Calculated properties

With DFT-r2SCAN, we obtain for FePd$_{2}$Pt$_{2}$ (No. 139) an absorptive part of the interband relative permittivity at 3 eV of 12 and an absorptive part of the interband relative permittivity at 5 eV of 5.5.
Calculations on Sr$_{8}$Bi$_{5}$Te (No. 82) with r2SCAN+rVV10 yield a stiffness coefficient c$_{11}$ of 69.6 GPa, a stiffness coefficient c$_{12}$ of 16.0 GPa, a stiffness coefficient c$_{13}$ of 15.6 GPa, a stiffness coefficient c$_{33}$ of 67.1 GPa, a stiffness coefficient c$_{44}$ of 14.2 GPa and a stiffness coefficient c$_{66}$ of 15.9 GPa.
Calculations on NaInHfF6 (P312) with DFT-r2SCAN yield a static dielectric constant ε$_{0}$ of 12.3.
With DFT-r2SCAN, we obtain for Sc$_{2}$Hf$_{3}$TaN$_{6}$ (No. 12) an absorptive part of the interband relative permittivity at 0.5 eV of 43, an absorptive part of the interband relative permittivity at 0.75 eV of 111, an absorptive part of the interband relative permittivity at 1 eV of 45, an absorptive part of the interband relative permittivity at 1.25 eV of 17, an absorptive part of the interband relative permittivity at 1.5 eV of 8.3 and an absorptive part of the interband relative permittivity at 2 eV of 2.8.
With r2SCAN with HSE06 band edges, we obtain for S on N's site in SrMoN3 (P1) (site 1a at 0.55 0.87 0.65) (remark: further charges may be stable) a (+1/0) level relative to the valence band maximum of 1.38 eV and a (+1/0) level's depth below the conduction band minimum of 0.05 eV.
Calculations on bismuth diselenide (No. 12) with HSE06 + spin-orbit coupling yield a Seebeck coefficient α at 600 K without doping of -275 μV/K and a Seebeck coefficient α at 900 K without doping of -168 μV/K.
With DFT-HSE06, we obtain for Cs$_{3}$NaIrO$_{6}$ (No. 167) a maximum magnitude of the atomic-sphere moment μ(Ir) of 0.39 μB.
With DFT (LDA), we obtain for Ca$_{2}$La$_{2}$Pd$_{2}$CuAg (No. 8) (under an applied pressure of 1.5 GPa) a density of electronic states g(E) within roughly 0.2 eV on either side of the Fermi level of 0.700 states/eV per atom.
With DFT-HSE06, we obtain for Rb$_{2}$UPu$_{2}$Se$_{6}$ (No. 12) a theoretical direct gap E$_{g}$^dir of 1.85 eV.
Calculations on Dy$_{2}$OS$_{2}$ (No. 62) with DFT-r2SCAN yield a u$_{rms}$(S) along a at 298 K of 0.093 Å, a root-mean-square displacement of sulfur atoms along b at 298 K of 0.084 Å and a root-mean-square displacement of sulfur along the c axis at 298 K of 0.081 Å.
With DFT-r2SCAN, we obtain for SrCaLaSbO$_{6}$ (No. 7) (remark: signs depend on the cell's orientation) a piezoelectric modulus e$_{31}$ of 0.14 C/m², a piezoelectric modulus e$_{32}$ of -0.30 C/m², a piezoelectric modulus e$_{33}$ of -0.16 C/m² and a piezoelectric modulus e$_{35}$ of 0.13 C/m².
With DFT-r2SCAN, we obtain for Bi$_{6}$SnO$_{12}$ (No. 148) a ΔH$_{f}$ of -1.24 eV/atom.
With DFT-r2SCAN, we obtain for EuOs4B4 (P42/n) a rigidity modulus of 112 GPa, a Young's modulus of 293 GPa, a Poisson ratio (ν) of 0.31, a density ρ of 13.9 g/cm^3, a B of 258 GPa and an elastic anisotropy index Aᵁ of 0.38.
Calculations on Ba$_{2}$AuP (No. 166) with DFT-r2SCAN (remark: without LO-TO splitting) yield a maximum zone-center phonon frequency (no LO-TO splitting) of 197 cm^-1.
Calculations on Ag vacancy in Ag2WO4 (Pnnm) (site 4e at 0 0 0.28, in equilibrium with the phases into which the crystal would decompose) with r2SCAN with HSE06 band edges (remark: further charges may be stable) yield a defect formation energy of the 0 charge state for E$_{F}$ at the valence band edge of 1.18 eV and a defect formation energy of the -1 charge state for E$_{F}$ at the valence band edge of 1.66 eV.
With DFT-HSE06, we obtain for Ba2Cr2OSe2F2 (I4/mmm) a theoretical bandgap energy of 1.55 eV.